DFT results

SrAg$_{2}$GeSe$_{2}$S$_{2}$ in No. 5 | r²SCAN | zz component of the Ge electric-field-gradient tensor in its principal axis system: 1.65 ×10²¹ V/m² | electric field gradient asymmetry η at the germanium nucleus: 0.44 | magnitude of e²qQ/h at the Ge site: 7.82 MHz | highest ν$_{NQR}$(Ge): 1.28 MHz | zz component of the Se electric-field-gradient tensor in its principal axis system: 28.7 ×10²¹ V/m² | electric field gradient asymmetry η at the selenium nucleus: 0.58
ScCuZnAl in No. 216 | GGA-PBEsol (remark: without LO-TO splitting) | maximum zone-center phonon frequency (no LO-TO splitting): 270 cm-1
Sr$_{2}$BiV$_{3}$O$_{11}$ in No. 2 | r²SCAN | average Bader charge of Sr: 1.69 e | average Bader charge of Bi: 2.10 e | average Bader charge of V: 2.25 e | average Bader charge of O: -1.11 e
CaRu$_{2}$Ga$_{2}$C in No. 123 | r²SCAN | mean imaginary part of the interband dielectric function from 800 to 2500 nm: 29